| formula | symmetry | system | functional | result |
|---|---|---|---|---|
| ordered Mg0.5Zn0.5O | P4/mmm, tetragonal | +3% strain along the [110] axis, no transverse cell relaxation | PBEsol | energy relative to the unstrained cell 6.187 meV/atom; uniaxial stress, positive in tension 6.864 GPa |
| Bi4Te5S | Cm | - | r2SCAN+rVV10 | field gradient Vzz (S) -5.98 ×10²¹ V/m²; field gradient's asymmetry (S) 0.09; quadrupole coupling size (S) 10.0 MHz; highest NQR line (S) 5.02 MHz |